Computed values

Calculations on K3Ag2AuCl6 (C2/m) with hybrid DFT (HSE06) yield a unit cell volume of 932.6 Å³ and a number of atoms in the cell of 24.
With DFT (r2SCAN), we obtain for Ni2Si3 (P63/mmc) a conventional cell volume (10 atoms) of 128.3 Å³.
Calculations on RhNiAl2 (Fm-3m) with DFT (PBEsol) yield a volume of the unit cell of 201.2 Å³ and a number of atoms in the cell of 16.
Calculations on TiTaMo2Ge2 (P4mm) with hybrid DFT (HSE06) yield a conventional cell volume (Z = 1) of 95.56 Å³ and a volume per atom of 15.93 Å³.
With DFT (r2SCAN), we obtain for Ba2Zr5O9 (P4/mmm) a unit-cell volume of 236.5 Å³ and a number of atoms in the cell of 16.
With r2SCAN+rVV10, we obtain for Ga2B4N5As (P3m1) a unit-cell volume of 126.3 Å³ and a number of formula units Z of 1.
Calculations on Hf3Mo2Ga3H (P63/mcm) with DFT (r2SCAN) yield a unit cell volume (Z = 2) of 279.7 Å³.
Calculations on PbCu2O3 (C2/c) with r2SCAN+U yield a cell volume of 327.1 Å³ and a number of formula units Z of 4.
With TM, we obtain for CdAlH5 (Immm) a conventional cell volume (14 atoms) of 144.6 Å³ and a volume per atom of 10.33 Å³.
With DFT (r2SCAN), we obtain for Cu3Si (Pm-3m) a unit cell volume (Z = 1) of 46.52 Å³.
With SevenNet-0 (machine-learned potential), we obtain for Hg3ZnSTe3 (R3m) a unit cell volume (hexagonal axes) of 782.2 Å³ and a number of formula units Z of 3.
With DFT (r2SCAN), we obtain for RhCu4Al5 (P4/m) a unit cell volume of 129.7 Å³ and a number of atoms in the cell of 10.
Calculations on MgBr6 (P-1) with r2SCAN+rVV10 yield a unit-cell volume (Z = 1) of 207.5 Å³.
Calculations on BeAl15Hf7AsO40 (P1) with r2SCAN0 yield a cell volume of 699.5 Å³ and a number of atoms in the cell of 64.
With DFT (PBE), we obtain for EuGe (Cmcm) a volume of the conventional unit cell (Z = 4) of 210.2 Å³ and a volume per atom of 26.27 Å³.
Calculations on Ce2ThSi6 (P6/mmm) with DFT (r2SCAN) yield a volume of the conventional unit cell of 181.6 Å³ and a number of formula units Z of 1.
Calculations on beta-Y2Si2O7 with DFT (PBEsol) yield a unit-cell volume (Z = 2) of 285.1 Å³.
With DFT (LDA), we obtain for Ni (Im-3m) a unit cell volume (2 atoms) of 20.31 Å³.
With DFT (PBE), we obtain for Al2Ge2O7 (C2/c) a unit-cell volume of 525.0 Å³ and a number of formula units Z of 4.
Calculations on YPdSi2 (Pnma) with DFT (r2SCAN) yield a conventional cell volume of 282.6 Å³ and a number of atoms in the cell of 16.
With DFT (LDA), we obtain for NiGe (F-43m) a conventional cell volume of 139.3 Å³ and a number of formula units Z of 4.
Calculations on NaCl-type ZnTe with PET-OMat-S (machine-learned potential) yield a conventional cell volume of 193.4 Å³, a number of formula units Z of 4 and a volume per atom of 24.18 Å³.
With r2SCAN+rVV10, we obtain for ordered Sr0.5Ca0.5NiBN (P4/nmm) a conventional cell volume (16 atoms) of 197.0 Å³.
With DFT (PBE), we obtain for GeTiO4 (F-43m) a unit cell volume (24 atoms) of 554.9 Å³.